r2SCAN+rVV10 run on Tl3Pu3SnS8 (space group No. 166) finished: volume of the unit cell (hexagonal axes) = 1255 Å³, number of formula units Z = 3, volume per atom = 27.89 Å³
r2SCAN run on CaGe (space group No. 63) finished: volume of the unit cell = 197.0 Å³, number of formula units Z = 4
HSE06 run on TbTiTaO6 (space group No. 33) finished: volume of the unit cell = 421.2 Å³, number of formula units Z = 4
HSE06 run on KBeP (space group No. 129) finished: volume of the unit cell = 119.7 Å³, number of formula units Z = 2